Simulation summary

tetragonal Ni1 Pd1 Si2 (P4mm) | PBEsol | unit cell volume: 50.80 Å³ | number of formula units Z: 1 | volume per atom: 12.70 Å³
monoclinic Se3 Te1 Zn4 (Cm) | r²SCAN | unit cell volume: 386.8 Å³ | number of atoms in the cell: 16
tetragonal Cd8 Ge7 P16 Sn1 (I-4) | r2SCANh | unit cell volume: 1452 Å³ | number of formula units Z: 2 | volume per atom: 22.68 Å³
RuGa2 (Fddd) | MS1 | unit cell volume: 332.6 Å³ | number of formula units Z: 8
monoclinic Ir1 P1 Te1 (P2<sub>1</sub>/c) | r²SCAN | unit cell volume (12 atoms): 231.8 Å³ | volume per atom: 19.32 Å³
orthorhombic Ag1 Al2 Ca1 Zn1 (Imm2) | AM05 | unit cell volume: 194.2 Å³ | number of formula units Z: 2
Pb4SnSe2Te3 (I4mm) | r²SCAN | unit cell volume: 650.6 Å³ | number of atoms in the cell: 20 | volume per atom: 32.53 Å³
CdS (P63mc) | vdW-DF-cx | unit cell volume (8 atoms): 199.4 Å³
monoclinic Al1 As2 In2 P1 (Cm) | TPSS | unit cell volume: 312.3 Å³ | number of formula units Z: 2
MgCd2ZnS4 (R3m) | SevenNet-l3i5+D3(BJ) (machine-learned potential) | unit cell volume (hexagonal axes): 551.3 Å³ | number of formula units Z: 3
RbBiCrCl6 (C2) | r2SCAN+U+rVV10 | unit cell volume (Z = 2): 563.6 Å³
trigonal Br6 Pb1 Sn1 (P312) | vdW-DF-C09 | unit cell volume: 271.7 Å³ | number of atoms in the cell: 8 | volume per atom: 33.96 Å³
monoclinic I5 K2 Li3 (C2/m) | r²SCAN | unit cell volume: 698.5 Å³ | number of formula units Z: 2
hexagonal Cu1 K2 (P6/mmm) | r²SCAN | unit cell volume: 107.8 Å³ | number of atoms in the cell: 3
trigonal F2 O6 P2 Ti1 (P-3) | LDA | unit cell volume (Z = 1): 131.1 Å³
rhombohedral Cu1 Fe1 O3 (R-3) | r²SCAN | unit cell volume (hexagonal axes, Z = 6): 289.5 Å³